zinc blende Sn0.5Ge0.5 was studied in PBEsol, where its unit-cell volume (8 atoms) equals 228.4 Å³ and its volume per atom equals 28.55 Å³. Within r2SCAN+D3(BJ), Ba4Nb2O9 in P63/m, no. 176 is found to have a unit cell volume of 525.3 Å³, a number of atoms in the cell of 30 and a volume per atom of 17.51 Å³. TaNbN2 in P-6, no. 174 was studied in PET-OMAD-S (machine-learned potential), where its cell volume V equals 135.2 Å³ and its number of formula units Z equals 3. CsHgTe in C2/m, no. 12 was studied in r2SCAN, where its cell volume V equals 594.1 Å³ and its number of atoms in the cell equals 12. ordered GaP0.25As0.25Sb0.5 in Pmm2, no. 25 was studied in HISS, where its unit cell volume (8 atoms) equals 196.7 Å³. Within r2SCAN+rVV10, CsAlS3 in P21/c, no. 14 is found to have a unit-cell volume (20 atoms) of 558.4 Å³. Within PBEsol+U, CuScSe2 in P3m1, no. 156 is found to have a volume of the conventional unit cell (4 atoms) of 81.55 Å³. Within r2SCAN, Ag2InGaTe2Se2 in C2 is found to have a cell volume of 469.3 Å³ and a number of formula units Z of 2. barium indium tantalate (Ba2InTaO6) in P4/mmm, no. 123 was studied in r2SCAN, where its unit-cell volume (10 atoms) equals 144.2 Å³. Within r2SCAN, TaNb5Bi6 in Cm, no. 8 is found to have a unit cell volume of 551.7 Å³ and a number of formula units Z of 2. Within PBEsol, YPdGa in P-62m, no. 189 is found to have a unit cell volume of 171.3 Å³, a number of atoms in the cell of 9 and a volume per atom of 19.04 Å³. Within r2SCAN0, CsPrP4O12 in P21/c, no. 14 is found to have a unit cell volume of 1030 Å³ and a number of atoms in the cell of 72. Mo5WGe6Si6 in Amm2, no. 38 was studied in PBEsol, where its unit cell volume (36 atoms) equals 506.0 Å³ and its volume per atom equals 14.05 Å³. Within PBE0, Na2In2GeSe6 in Cc, no. 9 is found to have a volume of the conventional unit cell (44 atoms) of 1307 Å³. LN (LiNbO3) in R3c, no. 161 was studied in vdW-DF-cx, where its unit cell volume (hexagonal axes, Z = 6) equals 320.9 Å³ and its volume per atom equals 10.70 Å³. LaIrO4 in P21/c was studied in r2SCAN, where its conventional cell volume (24 atoms) equals 316.3 Å³. Pb2HfGeN4 in Cm, no. 8 was studied in PBE, where its unit-cell volume equals 268.6 Å³ and its number of formula units Z equals 2. Sr4IrAg3 in R-3m, no. 166 was studied in HISS, where its volume of the conventional unit cell (hexagonal axes) equals 686.7 Å³ and its number of formula units Z equals 3. BiSbSTe2 in Cm, no. 8 was studied in rev-vdW-DF2, where its unit cell volume (20 atoms) equals 611.1 Å³. Within SevenNet-l3i5 (machine-learned potential), hcp metallic lithium is found to have a cell volume (2 atoms) of 40.18 Å³. Within PBEsol, Nb5MoPt2 in P-4m2 is found to have a cell volume of 132.5 Å³ and a number of atoms in the cell of 8. ZrSi5C6 in P3m1 was studied in PET-OMAD-S (machine-learned potential), where its unit cell volume equals 135.1 Å³ and its number of atoms in the cell equals 12. hafnium carbodiimide (Hf(CN2)2) in Pbcn, no. 60 was studied in r2SCAN, where its cell volume V equals 452.2 Å³ and its number of atoms in the cell equals 28. ordered HgSe0.5S0.5 in P-4m2, no. 115 was studied in LDA, where its cell volume (4 atoms) equals 105.9 Å³. NbWPtAl5 in Pmm2, no. 25 was studied in PBEsol, where its unit cell volume (Z = 1) equals 121.4 Å³. Within HSE06, Nb4Ir3Rh in Pmmm, no. 47 is found to have a volume of the unit cell of 124.6 Å³ and a number of formula units Z of 1. α-germanium monotelluride in R3m, no. 160 was studied in PBEsol, where its cell volume (hexagonal axes) equals 156.9 Å³ and its number of atoms in the cell equals 6. Within r2SCAN, In2B2PAs3 in Cm, no. 8 is found to have a unit-cell volume of 315.1 Å³, a number of atoms in the cell of 16 and a volume per atom of 19.70 Å³. PdAuSn8 in C222 was studied in PBE, where its unit-cell volume equals 511.9 Å³ and its number of formula units Z equals 2. Within PET-MAD-S 1.6 (machine-learned potential), GeV3C3Sn in Amm2, no. 38 is found to have a cell volume (Z = 2) of 236.8 Å³. Within r2SCAN, Zr6ZnO in P-1, no. 2 is found to have a unit cell volume of 156.6 Å³ and a number of atoms in the cell of 8. Within rev-vdW-DF2, InI in Cmcm is found to have a unit-cell volume (Z = 4) of 296.2 Å³.